Ac<sub>2</sub>Ni<sub>2</sub>I (P-6m2, hexagonal) / r2SCAN+rVV10 / absorptive part of the interband relative permittivity at 0.5 eV 22 / absorptive part of the interband relative permittivity at 0.75 eV 11 / absorptive part of the interband relative permittivity at 1 eV 12 / absorptive part of the interband relative permittivity at 1.25 eV 26 / absorptive part of the interband relative permittivity at 1.5 eV 25 / absorptive part of the interband relative permittivity at 2 eV 10
Sc<sub>4</sub>MgAgGa<sub>2</sub> (R-3m, rhombohedral) / r2SCAN / ratio of absorption cross-section to particle volume for a small sphere suspended in water at wavelengths of 400 to 700 nm 17 μm²/μm³ / ratio of absorption cross-section to particle volume for a small sphere suspended in water at wavelengths of 700 to 1350 nm 4.6 μm²/μm³
K<sub>2</sub>MnCl<sub>4</sub> (P2<sub>1</sub>/c, monoclinic) / r2SCAN+U+rVV10 / mean atoms-in-molecules (AIM) charge on K 0.87 e / mean atoms-in-molecules (AIM) charge on Mn 1.40 e / mean atoms-in-molecules (AIM) charge on Cl -0.78 e
Cs<sub>2</sub>LiAlBi<sub>2</sub> (Ibam, orthorhombic) / r2SCAN+rVV10 shifted to the HSE06 gap / index of refraction for a-polarized light (589 nm) 3.63 / n<sub>b</sub>(589 nm) 3.53 / n (E ∥ c, λ = 589 nm) 3.86
NaY(PO<sub>4</sub>)F (C2/m, monoclinic) / r2SCAN / mean on-site force constant Φ<sub>ii</sub> of Na 36 N/m / mean on-site force constant Φ<sub>ii</sub> of Y 250 N/m / mean on-site force constant Φ<sub>ii</sub> of P 1036 N/m / mean on-site force constant Φ<sub>ii</sub> of O 337 N/m / mean on-site force constant Φ<sub>ii</sub> of F 100 N/m
PtScF<sub>6</sub> (P-1, triclinic) / r2SCAN / B<sub>0</sub> 24 GPa
C12H16I3KMnO15 (P1) / r2SCAN+U+rVV10 / absolute difference between majority- and minority-spin VBM energies 0.00 eV / CBM offset between the two spin channels 0.00 eV
NbMoW<sub>2</sub>Ru<sub>4</sub>Co<sub>8</sub> (I4mm, tetragonal), at 7.5 GPa / r2SCAN / unit-cell parameter a 5.170 Å / cell length c 14.47 Å / ρ<sub>calc</sub> 12.30 g/cm3 / mean distance to the closest neighbouring atom 2.517 Å / shortest Nb–neighbor distance in the first coordination shell 2.528 Å / d<sub>max</sub> from Nb to its first coordination shell 2.667 Å